DFT results

Within BLYP, LaHg₂Zn (Fm3̄m) (remark: doubtful) is found to have a N(E) within ~0.2 eV of E_F of 0.554 states/eV per atom and a ⟨v_F⟩ of 6.894 10⁵ m/s.
Within LDA, Ta₂VSi₂ (P4/mbm) is found to have a bulk modulus of 228 GPa.
The neutral point defect Ir_Ta in TaWIr₆ (P4/mmm) (32-atom cell, chemical potentials of the pure elements) was studied in r2SCAN+SOC (remark: doubtful: it includes the strain energy of another functional's geometry), where its energy of formation equals 3.28 eV.
Cs₂ZnTiS₄ (Fddd) was studied in r2SCAN+rVV10, where its occupied S 3p band center relative to the valence band maximum equals -1.45 eV.
Within r2SCAN+rVV10, RuBr₄ (ruthenium tetrabromide) (Cmmm) is found to have an E_f of -0.36 eV atom⁻¹.
Conduction electrons in Na₃PaF₈ (sodium octafluoroprotactinate(V)) (I4/mmm) was studied in r2SCAN + SOC (remark: The electrons are so heavy that they may hop rather than move in bands, which the calculation assumes), where its Seebeck coefficient at room temperature and a carrier concentration of 1e+18 cm⁻³ equals -839 μV/K, its Seebeck coefficient at room temperature and a carrier concentration of 1e+19 cm⁻³ equals -640 μV/K, its Seebeck coefficient at room temperature and a carrier concentration of 1e+20 cm⁻³ equals -442 μV/K and its Seebeck coefficient at room temperature and a carrier concentration of 1e+21 cm⁻³ equals -240 μV/K.
CsAcS₂ (P6₃/mmc) was studied in GGA-PBEsol, where its lowest zone-centre optic mode frequency (negative when imaginary) equals 29.19 cm-1, its ε_∞ (isotropic average) equals 4.661, its isotropically averaged refractive index n(λ → ∞) equals 2.159 and its birefringence (n_e − n_o) equals -0.144.
Within r2SCAN+U, Bi2CoPtO8 (Cmmm) is found to have a magnetic moment of 0.00 μB per atom.
Rh₂P (110) [Fm3̄m] on a ZnS (110) [F4̄3m] substrate was studied in r2SCAN+rVV10 (remark: this method failed a lab check: work of separation), where its W_sep equals 1.53 J/m^2.
Within HSE06+D3, TlAlSb₂ (I4̄2d) is found to have a mean atomic volume of 31.2 A^3/atom.
Within r2SCAN+U, LiEuUF₈ (I4̄) is found to have a computed E_g of 0.00 eV.
Cu₃Au (111) on a Ta₂C (011̄1) substrate was studied in r2SCAN+rVV10, where its W_sep equals 3.14 J/m^2, its W_ad (capped at 2γ_metal) equals 3.14 J/m^2, its wetting angle equals 22.0 deg and its equilibrium interfacial distance d_0 equals 2.03 angstrom.
Ba₃Sr₄O₇ (Immm) was studied in r²SCAN, where its C44 equals 41.6 GPa, its C55 equals 49.0 GPa and its C66 equals 44.5 GPa.
CrZn₇ (Fm3̄m) was studied in r²SCAN, where its shear modulus equals 43.0 GPa, its modulus of elasticity equals 111 GPa, its Poisson's ratio (μ) equals 0.30, its volumetric mass density equals 7.48 g/cc, its bulk modulus equals 90.9 GPa and its universal elastic anisotropy index equals 0.24.
Na2MnSnCl6 (R3) (on the lattice of Na2MnSnBr6) was studied in PBEsol+DMFT, where its computed E_g equals 3.81 eV.
Ta₂FeCo₃ (R3̄m) was studied in r²SCAN, where its Ta 5d electron count per atom (filled states) equals 4.2, its normalized first moment of the occupied Ta 5d projected density of states about E_F equals -2.47 eV, its Fe 3d electron count per atom (filled states) equals 6.7, its normalized first moment of the occupied Fe 3d projected density of states about E_F equals -3.08 eV, its Co 3d electron count per atom (filled states) equals 7.7 and its normalized first moment of the occupied Co 3d projected density of states about E_F equals -2.78 eV.
Within r2SCAN+rVV10, BaInTe2 (P21/c) is found to have a mean atomic volume of 40.3 A^3/atom.
Sr₂IrO₃ (Immm) was studied in vdW-DF-cx, where its E_f equals -2.29 eV atom⁻¹.
Within optB86b-vdW, PbInTe (R3̄m) is found to have a mean atomic volume of 38.1 A^3/atom.
Cr₂GaGe (P4/nmm) was studied in r²SCAN, where its volumetric mass density equals 6.53 g/cc, its decomposition energy ΔE_d (compound minus competing phases) equals 77 meV atom⁻¹, its crystal binding energy relative to isolated atoms equals 3.42 eV atom⁻¹ and its electronic density of states at the Fermi level N(E_F) equals 0.39 per eV per atom.
Co₂Ni₅Pt₅ (C2/m) was studied in r²SCAN, where its magnetic moment equals 0.84 μB per atom.
Tl₂Nb₃Br₉ (C2/m) was studied in r2SCAN+rVV10, where its density of states effective mass for electrons equals 12 mₑ, its conduction-band effective DOS at room temperature equals 1e+21 cm⁻³, its gap to the next-higher conduction band equals 0.00 eV, its hole mass equals 3.9 mₑ, its valence-band density-of-states effective mass equals 3.3 mₑ and its hole effective density of states (Nv) at room temperature equals 1.5e+20 cm⁻³.
A vacancy of O next to interstitial H in ZrSiO4 (I41/amd) was studied in PBE0 (remark: the atom fills the vacancy), where its (+3/+1) defect level above the top of the valence band equals 2.68 eV and its (+1/-1) defect level above the top of the valence band equals 5.80 eV.
C₈H₇BF₄O₂Si (P1̄) was studied in r2SCAN+rVV10, where its effective hole mass along a direction 2° from the a axis equals 1.6 mₑ and its m_h* (10° from b) equals 27 mₑ.
Within r2SCAN shifted to the HSE06 gap, LaCrSe3 (Pnma) is found to have a computed absorption onset relative to the band gap of 0.71 eV, an absorption threshold for vertical transitions at α = 10 μm⁻¹ of 1.65 eV, a direct absorption coefficient at 589 nm of 19 per μm and an ideal solar cell efficiency for a 0.5 μm thick absorber with direct absorption only of 12.0 %.
Within HSE06 + SOC, conduction electrons in Bi₂O₂S (bismuth oxysulfide) (P3̄m1) is found to have a maximum power factor per unit relaxation time (PF/τ) for Seebeck magnitudes ≥ 100 μV/K at room temperature of 27 ×10¹⁰ W/(m K² s).
MgCoP (Pnma) was studied in r2SCAN + SOC, where its magnetic anisotropy constant K equals 0.21 MJ/m³ and its E_MCA equals 0.051 meV per magnetic atom.
Within PET-MAD-S 1.6 (machine-learned potential), W2MoPt (P4/mmm) is found to have a lowest zone-centre optic mode frequency (negative when imaginary) of 93.07 cm-1.
Within r2SCAN+rVV10 with HSE06 band edges, an AlF₃ (112̄0) [R3̄c]/VFeSb (110) [F4̄3m] stack is found to have a barrier height for holes going from AlF₃ to VFeSb of -6.88 eV and a barrier height for electrons going from VFeSb to AlF₃ of 2.42 eV.
Within r²SCAN, In₂Ga₂AlAs₂Sb₃ (Cm) is found to have a directionally averaged hole effective mass (harmonic mean) of 0.082 mₑ, a max. Γ phonon freq. (computed cell) of 322.4 cm-1 and an energy of mixing ΔE_mix (reference states: Ga₄AlAs₂Sb₃ and In₄AlAs₂Sb₃, both in space group Cm) of 4.529 meV atom⁻¹.
Within r2SCAN+rVV10, Cs3GaPu2Br9 (P-3m1) is found to have a magnetic moment of 0.00 μB per atom.
The neutral point defect Va_Hg in Cu₂HgSnTe₃S (Cm) (Hg-rich regime) was studied in r2SCAN+rVV10, where its energy of formation equals 0.82 eV.